Simulation summary

ScYAl2N4 in P2/m; r²SCAN; calculated energy band gap: 1.04 eV
ordered Hf0.8Zr0.2C in I4/m, neutral carbon monovacancy; r²SCAN; ΔM_tot per vacancy: 0.00 Bohr magnetons
TiMnTe4 in C2/m, P = 4 GPa; rev-vdW-DF2; average volume per atom: 23.6 Å3/atom
Sc3CuZn3Si2 in P31m; r²SCAN; length of lattice vector a: 6.439 Å; c-axis lattice parameter: 4.048 Å
HfPt4Se9Te in P3m1; GFN1-xTB (tight binding) (remark: doubtful: it relaxed to a cell whose proportions differ from the given one's by over 8%); lowest optical-branch frequency at the BZ center (negative for an imaginary mode): -120.2 cm-1
ordered CdTe0.75Se0.25 in P-43m, substitutional fluorine impurity at the selenium site; DD-RSH-CAM; trap level Et − Ev (+1/-1): 1.62 eV; trap depth Ec − Et (+1/-1): 0.22 eV
YCu2Te3 in C2/m; r2SCAN+rVV10; 4d-projected local density of states at the Fermi level per eV per yttrium atom: 0.21; 3d-projected local density of states at the Fermi level per eV per copper atom: 0.28; 5s-projected local density of states at the Fermi level per eV per tellurium atom: 0.009; 5p-projected local density of states at the Fermi level per eV per tellurium atom: 0.55
Sr2SbCl in I41/amd, (001) face; r²SCAN; surface ionization energy: 4.06 eV
In3UI2Br6 in C2/m; r2SCAN+U shifted to the HSE06 gap; 589 nm refractive index for polarization 18° off the c-axis: 1.98; refractive index nb at 589 nm: 1.85; principal refractive index at 589 nm (21° from a): 2.32
LaAuOSe in Cmme; r²SCAN; average volume per atom: 20.8 Å3/atom
Mo-ended A15-structured Mo3Si(001)/In(101) interface; r2SCAN+rVV10; interfacial cleavage energy: 2.53 J/m²; metal–substrate work of adhesion Wa (not exceeding 2σ_metal): 1.03 J/m²; Young–Dupré contact angle: 0 deg; equilibrium interface separation deq: 1.61 Å
Ta4Ir5Zn in P4/mmm; r²SCAN; 5d-projected local density of states at the Fermi level per eV per tantalum atom: 1.02; 5d-projected local density of states at the Fermi level per eV per iridium atom: 0.45; 3d-projected local density of states at the Fermi level per eV per zinc atom: 0.017